crystal, space group, functional, result
tetragonal NiLaAsO, "P4/nmm, tetragonal", r²SCAN, imaginary part of the interband dielectric function at 3 eV 6.2; imaginary part of the interband dielectric function at 5 eV 5.0
tetragonal BiTaTi, "P4/nmm, tetragonal", r²SCAN+rVV10, imaginary part of the interband dielectric function at 3 eV 17; imaginary part of the interband dielectric function at 5 eV 11
tetragonal Rh2Nb2Mg, "P4/mbm, tetragonal", r²SCAN, imaginary part of the interband dielectric function at 0.5 eV 65; imaginary part of the interband dielectric function at 0.75 eV 41; imaginary part of the interband dielectric function at 1 eV 35; imaginary part of the interband dielectric function at 1.25 eV 37; imaginary part of the interband dielectric function at 1.5 eV 34; imaginary part of the interband dielectric function at 2 eV 25
tetragonal AgZrY2, "P4/mmm, tetragonal", r²SCAN, imaginary part of the interband dielectric function at 0.5 eV 53; imaginary part of the interband dielectric function at 0.75 eV 40; imaginary part of the interband dielectric function at 1 eV 42; imaginary part of the interband dielectric function at 1.25 eV 34; imaginary part of the interband dielectric function at 1.5 eV 27; imaginary part of the interband dielectric function at 2 eV 18
cubic WCu3Te4, "P-43m, cubic", r²SCAN+rVV10, imaginary part of the interband dielectric function at 0.5 eV 14; imaginary part of the interband dielectric function at 0.75 eV 5.5; imaginary part of the interband dielectric function at 1 eV 1.8; imaginary part of the interband dielectric function at 1.25 eV 0.02; imaginary part of the interband dielectric function at 1.5 eV 0.33; imaginary part of the interband dielectric function at 2 eV 14
orthorhombic Zr4Mg2Sc, "Cmmm, orthorhombic", r²SCAN, imaginary part of the interband dielectric function at 0.5 eV 93; imaginary part of the interband dielectric function at 0.75 eV 66; imaginary part of the interband dielectric function at 1 eV 50; imaginary part of the interband dielectric function at 1.25 eV 37; imaginary part of the interband dielectric function at 1.5 eV 29; imaginary part of the interband dielectric function at 2 eV 19
orthorhombic Al5Cu5Sc2, "Pmmm, orthorhombic", r²SCAN, imaginary part of the interband dielectric function at 0.5 eV 38; imaginary part of the interband dielectric function at 0.75 eV 20; imaginary part of the interband dielectric function at 1 eV 19; imaginary part of the interband dielectric function at 1.25 eV 19; imaginary part of the interband dielectric function at 1.5 eV 20; imaginary part of the interband dielectric function at 2 eV 20
MgZnAl3, P21/m, r²SCAN, imaginary part of the interband dielectric function at 3 eV 8.4; imaginary part of the interband dielectric function at 5 eV 1.6
tetragonal PtIr2La4, "I-42d, tetragonal", r²SCAN, imaginary part of the interband dielectric function at 3 eV 19; imaginary part of the interband dielectric function at 5 eV 9.0
orthorhombic Zn4Ni3Mn, "Immm, orthorhombic", r²SCAN, imaginary part of the interband dielectric function at 0.5 eV 87; imaginary part of the interband dielectric function at 0.75 eV 55; imaginary part of the interband dielectric function at 1 eV 41; imaginary part of the interband dielectric function at 1.25 eV 35; imaginary part of the interband dielectric function at 1.5 eV 31; imaginary part of the interband dielectric function at 2 eV 18
tetragonal Al4AuPt3Y2, "P-4m2, tetragonal", r²SCAN, imaginary part of the interband dielectric function at 3 eV 5.0; imaginary part of the interband dielectric function at 5 eV 7.5
tetragonal ZnCuRu2, "P4mm, tetragonal", r²SCAN, imaginary part of the interband dielectric function at 0.5 eV 48; imaginary part of the interband dielectric function at 0.75 eV 31; imaginary part of the interband dielectric function at 1 eV 29; imaginary part of the interband dielectric function at 1.25 eV 36; imaginary part of the interband dielectric function at 1.5 eV 54; imaginary part of the interband dielectric function at 2 eV 39